Computed values

1. HfTiPd6 (space group P63/mmc), interstitial O: MS2 V(host + one O atom) − V(host) 10.4 Å³, change in total magnetization of the cell upon insertion of one O atom 0.00 μ_B